DFT results

YCu3Al2 (Cmmm) was studied in PET-MAD-S 1.6 (machine-learned potential), where its lowest zone-center optical phonon frequency (negative if imaginary) equals 87.74 1/cm.
Within PET-OMAD-S (machine-learned potential), orthorhombic TiAgScS4 (Imma) is found to have a lowest zone-center optical phonon frequency (negative if imaginary) of 75.05 1/cm.